DFT (r2SCAN) run on Ga6CuIrBa2 (R-3m, #166) finished: 400–700 nm absorption cross section per volume of a sphere in water in the small-particle limit = 17 μm²/μm³, 700–1350 nm absorption cross section per volume of a sphere in water in the small-particle limit = 5.6 μm²/μm³
DFT (r2SCAN) run on ZnCa (Cmcm, #63) finished: 400–700 nm absorption cross section per volume of a sphere in water in the small-particle limit = 46 μm²/μm³, 700–1350 nm absorption cross section per volume of a sphere in water in the small-particle limit = 3.8 μm²/μm³
DFT (r2SCAN) run on Ti5Sb3S (P6_3/mcm, #193) finished: 400–700 nm absorption cross section per volume of a sphere in water in the small-particle limit = 16 μm²/μm³, 700–1350 nm absorption cross section per volume of a sphere in water in the small-particle limit = 5.6 μm²/μm³
DFT (r2SCAN) run on MgLa5 (P-62m, #189) finished: 400–700 nm absorption cross section per volume of a sphere in water in the small-particle limit = 15 μm²/μm³, 700–1350 nm absorption cross section per volume of a sphere in water in the small-particle limit = 3.2 μm²/μm³
DFT (r2SCAN) run on GaMg4Ge3 (Pmm2, #25) finished: 400–700 nm absorption cross section per volume of a sphere in water in the small-particle limit = 7.3 μm²/μm³, 700–1350 nm absorption cross section per volume of a sphere in water in the small-particle limit = 7.4 μm²/μm³
DFT (r2SCAN) run on RuLa2B10 (Pbam, #55) finished: 400–700 nm absorption cross section per volume of a sphere in water in the small-particle limit = 11 μm²/μm³, 700–1350 nm absorption cross section per volume of a sphere in water in the small-particle limit = 4.8 μm²/μm³
DFT (r2SCAN) run on RuCo3Sb8 (P2/m, #10) finished: 400–700 nm absorption cross section per volume of a sphere in water in the small-particle limit = 5.8 μm²/μm³, 700–1350 nm absorption cross section per volume of a sphere in water in the small-particle limit = 2.1 μm²/μm³
DFT (r2SCAN) run on SnAgMg6 (P-6m2, #187) finished: 400–700 nm absorption cross section per volume of a sphere in water in the small-particle limit = 8.4 μm²/μm³, 700–1350 nm absorption cross section per volume of a sphere in water in the small-particle limit = 2.5 μm²/μm³
DFT (r2SCAN) run on IrNiTa2 (P4/mmm, #123) finished: 400–700 nm absorption cross section per volume of a sphere in water in the small-particle limit = 11 μm²/μm³, 700–1350 nm absorption cross section per volume of a sphere in water in the small-particle limit = 4.7 μm²/μm³
DFT (r2SCAN) run on Ga9In3Au2 (Immm, #71) finished: 400–700 nm absorption cross section per volume of a sphere in water in the small-particle limit = 5.9 μm²/μm³, 700–1350 nm absorption cross section per volume of a sphere in water in the small-particle limit = 1.7 μm²/μm³
DFT (r2SCAN) run on Zn2TiHf (Fm-3m, #225) finished: 400–700 nm absorption cross section per volume of a sphere in water in the small-particle limit = 14 μm²/μm³, 700–1350 nm absorption cross section per volume of a sphere in water in the small-particle limit = 4.4 μm²/μm³
r2SCAN+rVV10 run on La2NTe (P4/nmm, #129) finished: 400–700 nm absorption cross section per volume of a sphere in water in the small-particle limit = 7.3 μm²/μm³, 700–1350 nm absorption cross section per volume of a sphere in water in the small-particle limit = 18 μm²/μm³
DFT (r2SCAN) run on Ag3Sc4 (I4/mmm, #139) finished: 400–700 nm absorption cross section per volume of a sphere in water in the small-particle limit = 21 μm²/μm³, 700–1350 nm absorption cross section per volume of a sphere in water in the small-particle limit = 7.0 μm²/μm³
DFT (r2SCAN) run on PdIrYGe2 (I-4m2, #119) finished: 400–700 nm absorption cross section per volume of a sphere in water in the small-particle limit = 20 μm²/μm³, 700–1350 nm absorption cross section per volume of a sphere in water in the small-particle limit = 5.9 μm²/μm³
DFT (r2SCAN) run on Au6Ag2Pd3 (C2/m, #12) finished: 400–700 nm absorption cross section per volume of a sphere in water in the small-particle limit = 22 μm²/μm³, 700–1350 nm absorption cross section per volume of a sphere in water in the small-particle limit = 5.3 μm²/μm³
DFT (r2SCAN) run on SnRhAuSe3 (Cmcm, #63) finished: 400–700 nm absorption cross section per volume of a sphere in water in the small-particle limit = 13 μm²/μm³, 700–1350 nm absorption cross section per volume of a sphere in water in the small-particle limit = 4.6 μm²/μm³
DFT (r2SCAN) run on TaNb4C4 (I4/m) finished: 400–700 nm absorption cross section per volume of a sphere in water in the small-particle limit = 13 μm²/μm³, 700–1350 nm absorption cross section per volume of a sphere in water in the small-particle limit = 4.4 μm²/μm³
DFT (r2SCAN) run on Zn6Zr2Y (P6/mmm, #191) finished: 400–700 nm absorption cross section per volume of a sphere in water in the small-particle limit = 20 μm²/μm³, 700–1350 nm absorption cross section per volume of a sphere in water in the small-particle limit = 6.6 μm²/μm³
DFT (r2SCAN) run on In4Pd2RhCa (R-3m, #166) finished: 400–700 nm absorption cross section per volume of a sphere in water in the small-particle limit = 26 μm²/μm³, 700–1350 nm absorption cross section per volume of a sphere in water in the small-particle limit = 5.7 μm²/μm³
DFT (r2SCAN) run on GaCu8 (I4/mmm, #139) finished: 400–700 nm absorption cross section per volume of a sphere in water in the small-particle limit = 28 μm²/μm³, 700–1350 nm absorption cross section per volume of a sphere in water in the small-particle limit = 0.93 μm²/μm³
DFT (r2SCAN) run on Y6As3TeS2 (C2/m) finished: 400–700 nm absorption cross section per volume of a sphere in water in the small-particle limit = 8.6 μm²/μm³, 700–1350 nm absorption cross section per volume of a sphere in water in the small-particle limit = 26 μm²/μm³
DFT (r2SCAN) run on PbY3C (Pm-3m, #221) finished: 400–700 nm absorption cross section per volume of a sphere in water in the small-particle limit = 15 μm²/μm³, 700–1350 nm absorption cross section per volume of a sphere in water in the small-particle limit = 4.7 μm²/μm³
DFT (r2SCAN) run on CrMo2W (P4mm, #99) finished: 400–700 nm absorption cross section per volume of a sphere in water in the small-particle limit = 9.0 μm²/μm³, 700–1350 nm absorption cross section per volume of a sphere in water in the small-particle limit = 4.0 μm²/μm³
DFT (r2SCAN) run on Ga2CuCo (P4/mmm, #123) finished: 400–700 nm absorption cross section per volume of a sphere in water in the small-particle limit = 16 μm²/μm³, 700–1350 nm absorption cross section per volume of a sphere in water in the small-particle limit = 5.9 μm²/μm³